r2SCAN+U gives monoclinic KFePtO4 (P21/m, no. 11) a phonon mean free path at 50% cumulative lattice thermal conductivity at 300 K (BTE, r2SCAN+U) of 33.4 nm and a four-phonon contribution to the total scattering rate of heat-carrying phonons at 300 K (BTE, r2SCAN+U) of 10.0 %.